According to r²SCAN, the Mg-Rh-Zn compound Mg4Rh3Zn (space group I4/mmm) has a theoretical Eg of 0.00 eV. According to PBEsol, WN (space group P63/mmc) (on the lattice of NbN) has a theoretical Eg of 0.00 eV.